First-principles data

With DFT-r2SCAN, we obtain for tetragonal CuNiV2 (P4/mmm) a formation energy of 0.0 eV per atom.
Calculations on trigonal ordered In0.125Ga0.875Se0.875S0.125 (P3m1) (external pressure of 1.5 GPa) with r²SCAN+D3(BJ) yield a change in volume of -4.262 %.